Computed values

MoSm6O12 in No. 148 | r²SCAN | volume of the unit cell (hexagonal axes): 827.6 Å³ | number of formula units Z: 3 | volume per atom: 14.52 Å³
Bi5Pd3Sr2 in No. 36 | r2SCAN+rVV10 | volume of the unit cell: 1034 Å³ | number of formula units Z: 4 | volume per atom: 25.86 Å³
In9Co2Cs in No. 191 | r²SCAN | volume of the unit cell (12 atoms): 288.4 Å³
Ge3SiTe5 in Pc | r2SCAN+rVV10 | volume of the unit cell: 2114 Å³ | number of formula units Z: 8
Tl2MgC2O6 in No. 148 | r2SCAN+rVV10 | volume of the unit cell (hexagonal axes): 471.2 Å³ | number of atoms in the cell: 33
A15 V3Ge | BLYP | volume of the unit cell (8 atoms): 112.1 Å³ | volume per atom: 14.01 Å³
In2Co5TiN2 in No. 139 | SevenNet-l3i5 (machine-learned potential) | volume of the unit cell: 238.5 Å³ | number of atoms in the cell: 20 | volume per atom: 11.93 Å³
Sc2RuBi3O9 in No. 164 | GGA-PBEsol | volume of the unit cell: 194.1 Å³ | number of formula units Z: 1
Cd2ZnS2Te in Cm | Stillinger-Weber (force field) | volume of the unit cell (12 atoms): 309.2 Å³
Zr2CaBaO6 in No. 123 | PET-MAD-S 1.6 (machine-learned potential) | volume of the unit cell: 143.5 Å³ | number of atoms in the cell: 10
Bi6GeTe3Se2 in No. 12 | HSE06 | volume of the unit cell: 718.2 Å³ | number of formula units Z: 2
Mg3B5C in Amm2 | GGA-PBE | volume of the unit cell (18 atoms): 165.8 Å³
Nb5Mg3Ca in No. 156 | r²SCAN | volume of the unit cell (9 atoms): 184.3 Å³
W2ZrO7 in No. 186 | r2SCAN+rVV10 | volume of the unit cell: 281.4 Å³ | number of atoms in the cell: 20
ZnSrO2 in No. 166 | HSE06 | volume of the unit cell (hexagonal axes, Z = 3): 228.6 Å³
YbCl2 in Pbca | GGA-PBEsol | volume of the unit cell: 571.9 Å³ | number of formula units Z: 8 | volume per atom: 23.83 Å³
Cu4PdAg3Hf4 in No. 65 | GGA-PBEsol | volume of the unit cell: 774.5 Å³ | number of formula units Z: 4
CuV2S4 in Fd-3m | GGA-PBE | volume of the unit cell (56 atoms): 951.4 Å³ | volume per atom: 16.99 Å³
β-RuTa | MACE-MPA-0 (machine-learned potential) | volume of the unit cell (Z = 1): 31.79 Å³ | volume per atom: 15.89 Å³
BiCoO2S in P4mm | GGA-PBE (remark: doubtful) | volume of the unit cell (Z = 1): 75.55 Å³ | volume per atom: 15.11 Å³
Ti5Na2O8N2 in No. 8 | r2SCAN+rVV10 | volume of the unit cell: 410.4 Å³ | number of atoms in the cell: 34
Be2Ge2As3P in No. 5 | r2SCAN+rVV10 | volume of the unit cell: 304.0 Å³ | number of formula units Z: 2 | volume per atom: 19.00 Å³
GaZrSc2N in No. 123 | r²SCAN | volume of the unit cell: 84.30 Å³ | number of atoms in the cell: 5
ZnY2O4 in No. 160 | PET-OMat-S (machine-learned potential) | volume of the unit cell (hexagonal axes, Z = 3): 309.7 Å³ | volume per atom: 14.75 Å³